Computed values

r2SCAN+rVV10 run on Ge3SiTe5 in P-3 finished: unit cell volume = 1547 Å³, number of formula units Z = 6
PBEsol run on CoMo8 in I4/mmm finished: unit cell volume = 268.3 Å³, number of atoms in the cell = 18
r2SCAN run on ferroelectric lithium tantalate finished: unit cell volume (hexagonal axes, 30 atoms) = 315.4 Å³
r2SCAN run on PSbTiZr in P-3m1 finished: unit cell volume = 157.3 Å³, number of formula units Z = 2, volume per atom = 19.66 Å³
optB88-vdW run on tin telluride in R-3m finished: unit cell volume (hexagonal axes) = 438.3 Å³, number of formula units Z = 6
LDA run on Al2SeTe in P-3m1 finished: unit cell volume = 215.1 Å³, number of formula units Z = 2
PBEsol run on copper(II) hexafluorozirconate in P-31c finished: unit cell volume = 215.9 Å³, number of atoms in the cell = 16, volume per atom = 13.49 Å³
vdW-DF3-opt2 run on BiCl2I in C2/m finished: unit cell volume (Z = 4) = 556.3 Å³